Within r²SCAN, rhombohedral CuNbCl6 (R-3, rhombohedral) is found to have a cell volume (hexagonal axes) of 541.7 Å³ and a number of atoms in the cell of 24.
Within rVV10, rhombohedral Lu5N4 (R-3m, rhombohedral) is found to have a conventional cell volume (hexagonal axes, Z = 3) of 416.4 Å³ and a volume per atom of 15.42 Å³.
Ru2Pt (R32) was studied in r²SCAN+D3(BJ)+SOC, where its unit cell volume (hexagonal axes) equals 250.3 Å³, its number of formula units Z equals 6 and its volume per atom equals 13.91 Å³.
Within r²SCAN+rVV10, CuAsF5 (Cc) is found to have a cell volume of 368.2 Å³, a number of formula units Z of 4 and a volume per atom of 13.15 Å³.
orthorhombic Co2FeAl (Cmcm, orthorhombic) was studied in EAM (force field), where its volume of the conventional unit cell equals 389.1 Å³ and its number of formula units Z equals 8.
Within HSE, NaBaH3 (Pnma) is found to have a unit cell volume of 333.0 Å³, a number of atoms in the cell of 20 and a volume per atom of 16.65 Å³.
orthorhombic calcium scandate (CaSc2O4) (Pmmn, orthorhombic) was studied in r²SCAN, where its volume of the unit cell equals 376.6 Å³, its number of formula units Z equals 4 and its volume per atom equals 13.45 Å³.
vacancy-ordered double perovskite cesium tin(IV) chloride was studied in GGA-PBEsol, where its volume of the conventional unit cell (36 atoms) equals 1108 Å³.
hexagonal aluminum antimonide (AlSb) (P6_3/mmc, hexagonal) was studied in OFR2, where its unit-cell volume (Z = 2) equals 92.26 Å³ and its volume per atom equals 23.07 Å³.
orthorhombic LaRh (Cmcm, orthorhombic) was studied in GGA-PBE, where its unit cell volume (8 atoms) equals 191.3 Å³ and its volume per atom equals 23.91 Å³.
hexagonal TaNi6Cu (P-6m2, hexagonal) was studied in GGA-PBEsol, where its unit cell volume (8 atoms) equals 90.17 Å³ and its volume per atom equals 11.27 Å³.
Within GGA-PBEsol, rhombohedral ordered Sn0.2Si0.8C (R3m, rhombohedral) is found to have a unit cell volume (hexagonal axes) of 342.1 Å³, a number of atoms in the cell of 30 and a volume per atom of 11.40 Å³.
Within GGA-PBE, Mg2Sb2O5 (C2/c) is found to have a unit cell volume of 680.0 Å³, a number of atoms in the cell of 36 and a volume per atom of 18.89 Å³.
orthorhombic laughing gas (N2O) (Pnma, orthorhombic) was studied in r²SCAN+D3(BJ), where its volume of the conventional unit cell equals 172.7 Å³ and its number of atoms in the cell equals 12.
Within vdW-DF-C09, orthorhombic Nb3Mo3RhAl (Pmm2, orthorhombic) is found to have a volume of the conventional unit cell (8 atoms) of 127.5 Å³.
rhombohedral scandium iodide (ScI3) (R-3, rhombohedral) was studied in r²SCAN+rVV10, where its conventional cell volume (hexagonal axes) equals 909.1 Å³ and its number of formula units Z equals 6.